Calculated properties

Within r²SCAN, Sc3Pd2CuAl3 (P-62m) is found to have a width of the hyperbolic region of 0.00 eV and a mean imaginary part of the interband dielectric function from 800 to 2500 nm of 30.

IrNiO$_{6}$W (Cmm2, #35) was studied in r²SCAN, where its compression modulus equals 215 GPa.

Within r2SCAN with HSE06 band edges, a Li-for-Mg substitution (Li$_\text{Mg}$) in ordered Mg$_{0.5}$Cd$_{0.5}$O (Cm, #8) (at (0, 0, 0) on Wyckoff site 2a, growth optimized to form this defect) is found to have a formation energy (E$_{F}$ = E$_{g}$/2) of 1.24 eV.

MgNi$_{3}$P$_{4}$Rh$_{3}$ (P$\bar{6}$m2, #187) was studied in r²SCAN, where its mean Bader basin volume V$_{Bader}$ of Mg equals 5.5 Å^3, its mean Bader basin volume V$_{Bader}$ of Ni equals 11.3 Å^3, its mean Bader basin volume V$_{Bader}$ of Rh equals 14.1 Å^3 and its mean Bader basin volume V$_{Bader}$ of P equals 14.7 Å^3.

Within HSE06+SOC, CB electrons in Al$_{2}$Sn$_{2}$Sr$_{3}$ (Immm, #71) is found to have a maximum PF/τ at 300 K of 0.033 ×10¹⁰ W/(m K² s), a maximum PF/τ at 600 K of 0.23 ×10¹⁰ W/(m K² s) and a maximum PF/τ at 900 K of 0.64 ×10¹⁰ W/(m K² s).

Within r2SCAN+rVV10, amorphous Ge51Ta49 oxide (remark: a learned potential made the glass) is found to have a density ρ of 5.777 g/cm^3, a Young's modulus of 76.813 GPa, an average cation coordination number of 4.888, a mean bond length ⟨d⟩ of 1.865 Å and a ΔE$_{f}$ of -2.392 eV/atom.

AlSe$_{3}$Y (Cmc2$_{1}$, #36) was studied in r2SCAN+rVV10, where its Pugh's ratio B/G equals 2.08, its longitudinal wave velocity equals 3.46 km/s, its transverse wave speed c$_{T}$ equals 1.87 km/s, its mean sound speed equals 2.09 km/s, its Debye temp. equals 207 K and its minimum lattice thermal conductivity equals 0.44 W m⁻¹ K⁻¹.

BiF$_{7}$Ge (P2$_{1}$, #4) was studied in r²SCAN, where its Fröhlich coupling constant α for electrons equals 5.34, its E$_{b}$ (electron polaron) equals 269 meV, its Fröhlich coupling constant α for holes equals 6.56 and its effective LO phonon energy ħω_LO equals 46 meV.

In$_{4}$PdPt$_{3}$Sr$_{2}$ (P$\bar{4}$m2, #115) was studied in r²SCAN, where its theoretical E$_{g}$^SOC equals 0.00 eV.

Within r²SCAN, a neutral Fe vacancy in Fe4AlSi3 (P4/mmm) is found to have a total magnetic moment change ΔM upon vacancy formation of 0.00 μB.

ordered Cd$_{0.5}$Zn$_{0.5}$S$_{0.75}$Te$_{0.25}$ (R3m, #160) was studied in LDA, where its compression modulus equals 64 GPa.

Within r²SCAN, NiPtY$_{2}$ (Pmn2$_{1}$, #31) is found to have an absorption cross section per unit volume of a small sphere in water from 400 to 700 nm of 19 μm²/μm³ and an absorption cross section per unit volume of a small sphere in water from 700 to 1350 nm of 5.3 μm²/μm³.

CaO$_{5}$Ti$_{2}$ (Pmmn, #59) was studied in r²SCAN, where its effective mass of electrons along the crystallographic a axis equals 0.81 m_0, its electron effective mass along [010] equals 1.1 m_0 and its electron effective mass along the c axis equals 17 m_0.

Within r²SCAN, BaNiO3 (Pm-3m) is found to have a difference in %R between polarizations (λ = 555 nm) of 0 points.

A Te self-interstitial (Te$_\text{i}$) in Ga$_{2}$Se$_{2}$Te (I4$_{1}$md, #109) was studied in r2SCAN+rVV10 with HSE06 band edges (remark: further charges may be stable), where its charge-state transition level (2+/0) referenced to the VBM equals 0.30 eV, its charge-state transition level (2+/0) under the CBM equals 2.23 eV, its charge-state transition level (0/2-) referenced to the VBM equals 2.28 eV and its charge-state transition level (0/2-) under the CBM equals 0.24 eV.

Cu$_{2}$Se (P4$_{3}$2$_{1}$2, #96) was studied in r2SCAN shifted to the HSE06 gap, where its theoretical energy difference ΔE (absorption onset minus band gap) equals 0.25 eV, its energy at which direct absorption first reaches 10 per micrometre equals 2.23 eV, its direct contribution to the absorption coefficient at 589 nm equals 8.3 per μm and its limiting efficiency of a 0.5-micrometre-thick solar cell based on the direct absorption spectrum equals 24.5 %.

TiAl3-type Pt$_{3}$V was studied in r²SCAN, where its ω$_{p}$ equals 4.54 eV, its r.m.s. Fermi speed equals 3.93 ×10⁵ m/s, its product of electrical resistivity ρ and carrier mean free path λ equals 10.2 ×10⁻¹⁶ Ω m², its ħω_p,min equals 3.95 eV, its ħω_p (max) equals 4.81 eV and its electrical resistivity times electron mean free path (ρ·λ) for transport along the best axis equals 9.09 ×10⁻¹⁶ Ω m².

O$_{7}$SbY$_{3}$ (P$\bar{1}$, #2) (at T = 300 K) was studied in r²SCAN, where its third- to second-order force ratio F$_{3}$/F$_{2}$ in percent at classical thermal displacements equals 14, its four-phonon share of heat-carrying phonon scattering in per cent equals 11 and its coherences' conductivity κ$_{C}$ as a percentage of total lattice thermal conductivity equals 12.

Within r2SCAN+rVV10, C13H13ClN2O3 (P21) is found to have a per-atom electron population of the occupied C(2p) states of 2.7, a mean energy of the filled carbon 2p states measured from the valence band edge of -5.35 eV, a per-atom electron population of the occupied H(1s) states of 0.6, a mean energy of the filled hydrogen 1s states measured from the valence band edge of -6.47 eV, a per-atom electron population of the occupied O(2p) states of 4.7 and a mean energy of the filled oxygen 2p states measured from the valence band edge of -3.87 eV.

AlLaO$_{3}$ (P$\bar{1}$, #2) was studied in r²SCAN, where its elastic stiffness constant C$_{11}$ equals 178 GPa, its elastic stiffness constant C$_{12}$ equals 59.0 GPa, its elastic stiffness constant C$_{13}$ equals 81.4 GPa, its elastic stiffness constant C$_{22}$ equals 187 GPa, its elastic stiffness constant C$_{23}$ equals 79.2 GPa and its elastic stiffness constant C$_{33}$ equals 223 GPa.

A Sb-for-Ge substitution (Sb$_\text{Ge}$) in Cs$_{2}$GeP$_{2}$ (Ibam, #72) (1 in every 6 substituted) was studied in HSE, where its theoretical widest band gap in the vicinity of the Fermi level equals 0.939 eV, its theoretical energy of the lowest unoccupied state relative to the highest occupied state equals 0.575 eV, its total spin magnetic moment of the cell equals 1 μB and its largest local spin magnetic moment μ$_{spin}$ equals 0.112 μB.

Within r2SCAN+rVV10, PtSe$_{2}$ monolayer supported on Hf(10$\bar{1}$0) (remark: the sheet didn't stay whole) is found to have an unrelaxed interfacial cleavage energy of 4.237 J/m^2, an out-of-plane spacing between the 2D layer and the electrode of 1.846 Å, a contact work function of 3.977 eV and a vacuum level with the sheet relative to that without it of 0.811 eV.

MnNTc (P6$_{3}$mc, #186) was studied in r²SCAN, where its E$_{f}$ equals -0.29 eV/atom.

Within r²SCAN, B$_{3}$MoV (Cmcm, #63) is found to have a V 3d PDOS at E$_{F}$ (states/eV/V atom) of 1.04, a Mo 4d PDOS at E$_{F}$ (states/eV/Mo atom) of 0.65 and a B 2p PDOS at E$_{F}$ (states/eV/B atom) of 0.063.

paraelectric ISSb (Pnma, #62) was studied in PBE0, where its ion-clamped dielectric constant equals 7.29. Experiment gives ISSb (phase not stated) an electronic permittivity of 10 (along c, 295 K).

Within r2SCAN shifted to the HSE06 gap, Na3Ag3ZnCl8 (R-3m) is found to have a n$_{o}$(589 nm) of 1.81 and a n$_{c}$(589 nm) of 1.78.

Within r²SCAN, CoCuIrTa (F$\bar{4}$3m, #216) is found to have a bare conduction-electron plasma energy E$_{p}$ of 3.53 eV, a position of the lowest plasmon resonance of 15.94 eV, a solar absorptivity of the opaque material of 44 %, a daylight transmission at 10 nm thickness of 21 % and a mean imaginary part of the interband dielectric function from 800 to 2500 nm of 37.

O$_{6}$Sc$_{2}$SiSr (P$\bar{1}$, #2) was studied in r²SCAN, where its atomic volume equals 12.7 Å^3/atom.

P4/mmm CoPt(101) on Pn-3m SiC2N4(111) was studied in r2SCAN+rVV10, where its minimum atom–atom distance between film and substrate equals 1.99 Å.

ZrTaNi2 (Amm2) was studied in r²SCAN, where its mean Bader basin volume V$_{Bader}$ of Zr equals 13.5 Å^3, its mean Bader basin volume V$_{Bader}$ of Ta equals 16.1 Å^3 and its mean Bader basin volume V$_{Bader}$ of Ni equals 16.0 Å^3.

Cu$_{2}$IrMg (P4/mmm, #123) was studied in TM, where its E$_{f}$ equals -0.06 eV/atom.

Within GGA-PBEsol, F$_{6}$K$_{3}$Zn (P$\bar{1}$, #2) ((001) in-plane biaxial strain of -1.5%) is found to have a lowest zone-centre optic mode frequency (negative when imaginary) of 35.86 cm^-1.